First-principles data

compound  space group  theory  result
K2MgWO2(PO4)2  P4_12_12, tetragonal  r2SCAN + SOC  energy separation of the spin-split valence bands 0.00 meV; conduction-band spin splitting 24 meV; spin-splitting coefficient α_CB 0.12 eV Å
NaBaPO4  P3m1, trigonal  r2SCAN + SOC  energy separation of the spin-split valence bands 0.00 meV; conduction-band spin splitting 0.00 meV
BaMg2H6  P4/mmm, tetragonal  r2SCAN + SOC  energy separation of the spin-split valence bands 0.00 meV; k-linear spin-splitting coefficient of the valence band 0.00 eV Å; conduction-band spin splitting 0.00 meV; spin-splitting coefficient α_CB 0.00 eV Å
CsTl2In3Br6  C2/m, monoclinic  r2SCAN + SOC  energy separation of the spin-split valence bands 0.00 meV; k-linear spin-splitting coefficient of the valence band 0.00 eV Å; conduction-band spin splitting 0.00 meV; spin-splitting coefficient α_CB 0.00 eV Å